Calculated properties

Ca$_4$Bi$_2$O (I4/mmm, no. 139), $\mathrm{Va_{Bi}}$ defect by HSE06 hybrid DFT -> charge-state transition level (1+/2+) referenced to the VBM 0.40 eV, charge-state transition level (1+/2+) under the CBM 1.02 eV, charge-state transition level (0/1+) referenced to the VBM 1.43 eV, charge-state transition level (0/1+) under the CBM 0.00 eV
Ag$_2$UO$_2$(PO$_4$)$_2$ (C2/m, no. 12) by r2SCAN meta-GGA -> magnitude of the Ag spin magnetic moment with spin-orbit coupling 0.45 μ_B
FeZn$_2$ (I4/mmm, no. 139), parallel spin alignment by BEEF-vdW -> theoretical band gap 0.00 eV
CsZn2InCl6 (C2/c) by r2SCAN+rVV10 -> Cs 5p orbital occupancy per atom 6.0, normalized first moment of the occupied Cs 5p projected density of states about the VBM -7.71 eV, Zn 3d orbital occupancy per atom 10, normalized first moment of the occupied Zn 3d projected density of states about the VBM -6.53 eV, In 5s orbital occupancy per atom 1.9, normalized first moment of the occupied In 5s projected density of states about the VBM -2.05 eV
LaIn$_3$ (Pm$\bar{3}$m, no. 221) by r2SCAN meta-GGA -> energy below which phonons contribute half of the electrical resistivity at 77 K 8.8 meV
Fe4Ni3 (P-1), (221) surface by r2SCAN meta-GGA -> O adsorption energy (r2SCAN) -1.067 eV
HfZr$_2$Ni$_4$Sb$_4$ (I$\bar{4}$2m, no. 121) by r2SCAN meta-GGA -> strongest IR peak position 235 cm⁻¹, integrated intensity of the strongest infrared absorption band 863 km/mol, infrared intensity sum 2495 km/mol, max. polar LO freq. 255 cm⁻¹
Ca$_3$MgNb$_2$N$_6$ (P1, no. 1) by optB88-vdW -> directional harmonic mean hole mass ⟨1/m$_h$*⟩⁻¹ 0.659 m0, ΔE$_{mix}$ vs. C2/c Ca$_2$NbN$_3$ and C2/c Mg$_2$NbN$_3$ 21.47 meV per atom
RaPa(PO4)2 (C2/c) by HSE06 hybrid DFT -> theoretical direct gap E$_g$^dir 3.37 eV
Al$_{0.3125}$Ga$_{0.6875}$As$_{0.0625}$Sb$_{0.9375}$/InAs interface, coherently strained to (110)-oriented GaSb by HSE06 + SOC -> conduction band step from Al$_{0.3125}$Ga$_{0.6875}$As$_{0.0625}$Sb$_{0.9375}$ to InAs -1.13 eV, valence band step from InAs to Al$_{0.3125}$Ga$_{0.6875}$As$_{0.0625}$Sb$_{0.9375}$ 0.448 eV, theoretical bandgap of Al$_{0.3125}$Ga$_{0.6875}$As$_{0.0625}$Sb$_{0.9375}$ 0.939 eV, theoretical bandgap of InAs 0.253 eV
Zn$_6$S$_3$Se$_2$Te (P3m1, no. 156), +0.75% isotropic strain within the (0001) plane by r2SCAN meta-GGA -> energy relative to the unstrained structure 1.044 meV per atom, ⟨σ$_∥$⟩ (tension positive) 0.997 GPa
GeAs (germanium arsenide) (R3m, no. 160), 600 K by r2SCAN+rVV10 -> cubic anharmonic force as a percentage of the harmonic force at classical thermal displacements 21, % of heat-carrying phonon scattering from 4ph processes 17, coherence contribution to lattice thermal conductivity in percent 0.00
Ag6TaVS8 (P-4m2) by r2SCAN+rVV10 -> stiffness matrix element C$_{11}$ 39.1 GPa, stiffness matrix element C$_{12}$ 28.0 GPa, stiffness matrix element C$_{13}$ 12.3 GPa, stiffness matrix element C$_{33}$ 54.7 GPa, stiffness matrix element C$_{44}$ 5.5 GPa, stiffness matrix element C$_{66}$ 21.1 GPa
Sc$_2$Cu$_3$Al (P6$_3$/mmc, no. 194) by r2SCAN meta-GGA -> stiffness matrix element C$_{11}$ 198 GPa, stiffness matrix element C$_{12}$ 64.6 GPa, stiffness matrix element C$_{13}$ 66.5 GPa, stiffness matrix element C$_{33}$ 207 GPa, stiffness matrix element C$_{44}$ 44.0 GPa
Cu3VTe3Se (R3m), at 600 K by r2SCAN meta-GGA -> phonon frequency below which 50% of the heat is carried for a grain size of 100 nm 41 cm⁻¹, phonon frequency below which 90% of the heat is carried for a grain size of 100 nm 85 cm⁻¹
Al$_2$In$_2$PAsSb$_2$ (Fmm2, no. 42), uniaxial strain ∥ [100]: +1% by HSEsol -> theoretical band gap 0.98 eV